We ran SevenNet-0 (machine-learned potential) on Ni3Pd (Fm-3m) and found that its volume of the conventional unit cell (Z = 4) is 193.0 Å³.